First-principles data

crystal, symmetry, functional, result
monoclinic Mg₂Sn₂As₃P, C2, r²SCAN+rVV10 shifted to the HSE06 gap, refractive index at long wavelengths 3.03; electronic permittivity 9.17; refractive index at 589 nm 3.62; birefringence at long wavelengths 0.047; birefringence at 589 nm 0.089; onset of direct absorption at 1 per μm 1.61 eV
VSbS4, C2/m, r²SCAN+rVV10 shifted to the HSE06 gap, refractive index at long wavelengths 3.43; electronic permittivity 11.8; refractive index at 589 nm 3.24; birefringence at long wavelengths 1.013; birefringence at 589 nm 0.926; onset of direct absorption at 1 per μm 1.35 eV
orthorhombic NaMnAsO₄, Pnma, r²SCAN+U shifted to the HSE06 gap, refractive index at long wavelengths 1.73; electronic permittivity 2.99; refractive index at 589 nm 1.75; birefringence at long wavelengths 0.027; birefringence at 589 nm 0.026; Abbe number 41
trigonal rubidium tin arsenide (RbSnAs), P3m1, r²SCAN+rVV10 shifted to the HSE06 gap, refractive index at long wavelengths 3.07; electronic permittivity 9.43; refractive index at 589 nm 3.54; birefringence at long wavelengths 0.285; birefringence at 589 nm 1.065; onset of direct absorption at 1 per μm 0.90 eV
SrAg2SnBr6, R-3, r²SCAN+rVV10 shifted to the HSE06 gap, refractive index at long wavelengths 2.08; electronic permittivity 4.35; refractive index at 589 nm 2.18; birefringence at long wavelengths 0.037; birefringence at 589 nm 0.043; Abbe number 14
cubic lithium thallium scandium fluoride (LiTl₂ScF₆), Fm3̄m, r²SCAN shifted to the HSE06 gap, refractive index at long wavelengths 1.78; electronic permittivity 3.19; refractive index at 589 nm 1.82; Abbe number 35; onset of direct absorption at 1 per μm 5.52 eV; theoretical onset above band gap 0.00 eV
monoclinic Ag₃SCl, P2₁, r²SCAN shifted to the HSE06 gap, refractive index at long wavelengths 2.46; electronic permittivity 6.06; refractive index at 589 nm 2.75; birefringence at long wavelengths 0.181; birefringence at 589 nm 0.333; onset of direct absorption at 1 per μm 1.87 eV
trigonal Na₂SnTeO₆, P3̄1c, r²SCAN shifted to the HSE06 gap, refractive index at long wavelengths 1.75; electronic permittivity 3.07; refractive index at 589 nm 1.78; birefringence at long wavelengths 0.049; birefringence at 589 nm 0.053; Abbe number 40